Calculated properties

ordered AgI0.8Cl0.2 (R3m, #160) | r²SCAN+rVV10 | electric field gradient (EFG) Vzz at chlorine nuclei -2.58 ×10²¹ V/m² | Cl quadrupolar asymmetry parameter ηQ 0.00 | unsigned quadrupole coupling constant (QCC) of Cl 5.09 MHz | highest Cl NQR frequency 2.54 MHz
Eu5O12Ru2 (C2/m, #12), T/K = 300 | r²SCAN | lattice thermal conductivity κL in the a direction 7.9 W/(m K) | lattice thermal conductivity κl in the b direction 10 W/(m K) | c-axis lattice thermal conductivity 7.2 W/(m K)
InIr4Sc3 (R-3m, #166) | r²SCAN | calculated band gap in the presence of spin-orbit coupling 0.00 eV
Ba5O14V5 (C2/m, #12) | r²SCAN+U (remark: has imaginary modes; without LO-TO splitting) | highest optical phonon frequency at Γ 859 cm^-1
K2HBO2 (Cmc21) | r²SCAN | atomic volume 15.2 Å^3/atom
C18H20Ag2N8 (P-1, #2) | r²SCAN+rVV10 | calculated smallest direct gap 2.83 eV
ordered CdTe0.25Se0.75 (Pmm2, #25) | r²SCAN and r²SCAN+rVV10 | frequency of the highest polar LO mode 201 cm^-1
NiCoRhO4 (P4122) | r²SCAN+U | O 2p PDOS per atom integrated over occupied states 5.0 | EF-referenced center of mass of the occupied O 2p partial DOS -4.19 eV
Bi3S6Sc (R-3, #148), I substitutional on S (IS) (site 1 of 2), 8.33% I substitution | PBEsol | calculated largest eigenvalue gap in the neighborhood of the Fermi level 0.943 eV | calculated energy gap between occupied and unoccupied states 0.000 eV
Li11P5Ti (Cm, #8) | r²SCAN | electric field gradient (EFG) Vzz at titanium nuclei -3.09 ×10²¹ V/m² | Ti quadrupolar asymmetry parameter ηQ 0.07 | unsigned quadrupole coupling constant (QCC) of Ti 18.4 MHz | highest Ti NQR frequency 3.95 MHz
Cl5CsPu2 (Immm, #71) | r²SCAN+rVV10 | convex hull distance ΔE_hull 0.0 meV atom⁻¹ | cohesive energy of the solid 4.18 eV per atom | ρ 5.73 g/cc | formation energy per atom including spin-orbit coupling -2.256 eV per atom
PdSc2Zn6 (C2/m, #12) | r²SCAN (remark: metallic, and in good metals electrons carry most of the heat) | Pugh ratio (K/G) 3.80 | speed of longitudinal sound waves 4.47 km s⁻¹ | transverse elastic wave velocity vt 1.97 km s⁻¹ | average speed of sound 2.23 km s⁻¹ | ΘD 262 K | minimum lattice thermal conductivity 0.73 W/(m K)